Within r2SCAN+D4, Gd2Ba3P4S16 (Pbcn) is found to have a volume of the conventional unit cell (100 atoms) of 2504 Å³.